First-principles data

* La2NiMnO6 (lanthanum nickel manganese oxide) (P21/c), (111) slab, terminated by 2 O, with 2 O and O beneath: r2SCAN+U calculated gap at face 1.32 eV
* Y2NiMnO6 (yttrium nickel manganite) (P21/c), (111) slab, terminated by 3 O, with O beneath: r2SCAN+U calculated gap at face 1.12 eV
* CaO2 (calcium dioxide) (Pna21), (110) slab, O-terminated, with O and CaO beneath: r²SCAN calculated gap at face 3.52 eV
* cubic iron diselenide(100), Se-terminated, with Fe beneath: r²SCAN calculated gap at face 0.36 eV
* Al2Te5(001) (C2/m), terminated by half a plane of Te, with Te and AlTe beneath: r2SCAN+rVV10 calculated gap at face 1.17 eV
* ordered Mg0.5Hg0.5S(11-20) (R3m), MgHgS2-terminated, with MgHgS2 beneath: r²SCAN calculated gap at face 1.13 eV
* Ba3Ir(CN)3(10-10) (P63/m), N-terminated, with Ba beneath: r²SCAN calculated gap at face 0.69 eV
* Ba4In6O13(010) (Iba2), InO-terminated, with O beneath: r²SCAN calculated gap at face 0.88 eV
* hexagonal perovskite Ba3CaRu2O9(10-10), terminated by half a plane of Ba2Ca2, with O beneath: r²SCAN calculated gap at face 1.04 eV
* Ba9Ge4O(110) (I4/m), Ba-terminated, with Ge beneath: r²SCAN calculated gap at face 0.31 eV
* Sc2V4O9(010) (P2/c), terminated by 3 O, with 4 O beneath: r2SCAN+U calculated gap at face 0.42 eV